DFT results

| formula | symmetry | case | functional | result |
|---|---|---|---|---|
| NiIr₂F₈ | C2/m | - | r²SCAN+U | average atomic basin volume of nickel from Bader analysis 9.2 Å3; average atomic basin volume of iridium from Bader analysis 13.1 Å3; average atomic basin volume of fluorine from Bader analysis 11.7 Å3 |
| MnGa₂SeS₃ | P1 | - | DFT-r2SCAN | average atomic basin volume of manganese from Bader analysis 14.5 Å3; average atomic basin volume of gallium from Bader analysis 13.0 Å3; average atomic basin volume of selenium from Bader analysis 31.8 Å3; average atomic basin volume of sulfur from Bader analysis 28.8 Å3 |
| CaC2 | I4/mmm | - | DFT-HSE06 | calculated direct band gap 3.75 eV; calculated Eg^SOC 2.61 eV |
| Sr2Rh2Ga | C2/c | - | DFT-r2SCAN | Sr 4d partial density of states at the Fermi level per eV per Sr atom 0.21; Rh 4d partial density of states at the Fermi level per eV per Rh atom 0.36; Ga 4s partial density of states at the Fermi level per eV per Ga atom 0.064; Ga 4p partial density of states at the Fermi level per eV per Ga atom 0.38 |
| Sr2CuNiN2 | Pmmm | - | DFT-r2SCAN | CIELAB lightness L* 58; CIE a* -1; b* (CIELAB color) 0.00; CIELAB chroma 1 |
| Co3Sn2Ge2 | Immm | - | r²SCAN+rVV10 | formation energy 0.14 eV per atom |
| Cr2Mn4GeSiC2 | I-42m | - | r²SCAN+DMFT at 600 K with a fixed double counting, paramagnetic | PM-state E_gap (DMFT) 0.0 eV; instantaneous local moment from dynamical mean-field theory 2.25 μB; DMFT persistent local moment 1.17 μB |
| La4ZrAs5 | I4 | - | r²SCAN+rVV10 | interband ε2 at 3 eV 9.6; interband ε2 at 5 eV 8.2 |
| rock-salt scandium monoselenide | Fm3̄m | ε_biax = -0.75% in the (110) plane | DFT-HSE06 | lowest q = 0 optical phonon frequency ν_opt (minus sign if imaginary) 247.4 1/cm |
| Rh2CuIn3 | Cmmm | - | PET-OMat-S (machine-learned potential) | lowest q = 0 optical phonon frequency ν_opt (minus sign if imaginary) -39.23 1/cm |
| EuHfRh₂ | P4/mmm | - | DFT-r2SCAN | unscreened Drude plasma energy 3.67 eV; minimum unscreened plasma energy over polarizations 3.46 eV; lowest bulk plasmon energy 11.50 eV; Q_LSP (−ε′/ε″) at 633 nm 0.23; total solar absorptance of an opaque surface 41 %; luminous transmittance T_lum for a 10 nm thin film 34 % |
| cesium hexabromouranate(IV) | Fm3̄m | - | DFT-PBEsol | maximum spin magnetic moment on a single atom 2.085 μB |
| Cu2CdGeTeS3 | Cm | at 300 K | DFT-r2SCAN | force from third-order IFCs as % of that from second-order IFCs at classical thermal displacements 22; Γ_4ph as a percentage of Γ_total for heat-carrying phonons 16; coherences' conductivity κC as a percentage of total lattice thermal conductivity 3 |
| AgUNbO₆ | P3̄1c | - | DFT-r2SCAN | electron density-of-states effective mass 16 mₑ; Nc at 300 K 1.6e+21 per cm³; CB1–CB2 separation 0.00 eV; effective hole mass 2.5 mₑ; hole DOS effective mass 4.8 mₑ; 300 K effective density of valence-band states NV 2.7e+20 per cm³ |
| BePbSSe | R3m | - | PET-OMAD-S (machine-learned potential) | lowest q = 0 optical phonon frequency ν_opt (minus sign if imaginary) 19.92 1/cm |
| BaPdZn₂(001) slab | Cmcm | slab thickness = 11.3 Å | DFT-PBEsol | γ_surf 0.80 J/m² |